Calculated properties

Crystal & Symmetry & Functional & Remark & Result \\
\hline
Ag$_3$SCl & R3, No. 146 & r²SCAN & - & volume of the conventional unit cell (hexagonal axes, Z = 3) 324.3 Å³ \\
GdYAl$_2$O$_6$ & P2$_1$/m, No. 11 & r²SCAN & - & unit cell volume (20 atoms) 205.6 Å³ \\
CsInTe2 & C2/c & LDA & it relaxed far from the starting structure & unit cell volume (64 atoms) 2563 Å³ \\
rock-salt LaTe & Fm$\bar{3}$m, No. 225 & r²SCAN+rVV10 & - & cell volume 270.6 Å³; number of atoms in the cell 8 \\
LiAgF$_5$ & I$\bar{4}$, No. 82 & r²SCAN & - & volume of the conventional unit cell (Z = 2) 177.8 Å³ \\
Hg3MoO4 & C2/m & r²SCAN+D4 & - & unit-cell volume 604.2 Å³; number of formula units Z 4 \\
Mn2Fe2Co & R3m & r²SCAN & - & unit-cell volume (hexagonal axes, 15 atoms) 180.8 Å³ \\
Ag$_3$NbS$_4$ & Pmn2$_1$, No. 31 & r²SCAN & - & volume of the conventional unit cell 374.6 Å³; number of atoms in the cell 16 \\
AgCu$_2$O$_4$ & Imma, No. 74 & PBEsol & - & unit cell volume (28 atoms) 350.7 Å³ \\
Ba$_2$AuO$_2$I & R$\bar{3}$m, No. 166 & optPBE-vdW & - & unit-cell volume (hexagonal axes, Z = 3) 528.1 Å³ \\
MgTi$_2$NiPt$_2$Zn$_2$ & P$\bar{4}$m2, No. 115 & r²SCAN & - & conventional cell volume 116.2 Å³; number of formula units Z 1 \\
KNaH$_2$Te$_2$ & Pm, No. 6 & PBE & - & volume of the unit cell 173.4 Å³; number of formula units Z 1 \\
Ba$_2$Mg$_{16}$Ag & R3m, No. 160 & r²SCAN & - & volume of the unit cell (hexagonal axes, 57 atoms) 1488 Å³ \\
InZr$_2$Se$_4$ & P2/m, No. 10 & r²SCAN+rVV10 & - & unit-cell volume (7 atoms) 195.0 Å³; volume per atom 27.86 Å³ \\
GdSCl & P4/nmm, No. 129 & r²SCAN & - & volume of the conventional unit cell 129.2 Å³; number of formula units Z 2 \\
SnPtSSe$_3$ & Cm, No. 8 & rev-vdW-DF2 & - & volume of the unit cell (12 atoms) 277.4 Å³ \\
CsLiZnTe$_2$ & P3m1, No. 156 & r²SCAN & - & unit cell volume 163.9 Å³; number of formula units Z 1 \\
CoNi2Sn & P4/mmm & PBEsol & - & volume of the unit cell (4 atoms) 49.64 Å³ \\
ordered SnS$_{0.5}$Te$_{0.5}$ & Pmc2$_1$, No. 26 & r²SCAN & - & conventional cell volume 241.2 Å³; number of atoms in the cell 8; volume per atom 30.15 Å³ \\
Mn4GaGe & Cmcm & PBEsol & - & cell volume (Z = 4) 301.1 Å³ \\
CoSi & Pnma, No. 62 & LDA & - & unit cell volume 88.29 Å³; number of atoms in the cell 8 \\
TiHf & Pmm2, No. 25 & BLYP & - & unit cell volume 122.0 Å³; number of formula units Z 3 \\
Nb$_2$V$_2$PdIn & Cmm2, No. 35 & SevenNet-l3i5 (machine-learned potential) & doubtful: it relaxed to a cell whose proportions differ from the given one's by over 8% & unit cell volume (Z = 4) 400.0 Å³ \\
Ag$_3$AsSe$_4$ & Pmn2$_1$, No. 31 & r²SCAN+rVV10 & - & cell volume (16 atoms) 394.2 Å³; volume per atom 24.64 Å³ \\